Computed values

Compound & Symmetry & Method & Result \\
\hline
BaRuIrP$_2$ & I$\bar{4}$m2, no. 119 & DFT (r2SCAN) & NN Ir–P separation 2.33 Å; NN Ru–P separation 2.33 Å; NN Ba–P separation 3.43 Å \\
trigonal silver fulminate (AgNCO) & - & OFR2 & theoretical lowest direct band-gap energy E$_{dir}$ 2.958 eV \\